Simulation summary

KPuBr6 (space group R-3, no. 148) was studied in r²SCAN+U, where its cell volume V (hexagonal axes) equals 908.9 Å³ and its number of atoms in the cell equals 24.